crystal & space group & method & result \\
\hline
TiSi$_{2}$(021) [Cmcm] on a perovskite YScO$_{3}$(100) substrate & - & r²SCAN+rVV10 & shortest nearest-neighbor distance across the interface 1.73 Å; interface dipole Δ 1.97 eV \\
CdInSbSe & R3m & HSE06 hybrid DFT & calculated E$_{gap}$ 0.44 eV \\